{"compound": "ZrTa3N6 (30-1) surface", "space_group": "P2_1/m, No. 11", "method": "DFT-r2SCAN", "H adsorption energy (r2SCAN) [eV]": -0.62}